compound	volume of the unit cell (measured) [Å³]
BaTiO3 (6H perovskite, P63/mmc, Z = 6)	396.2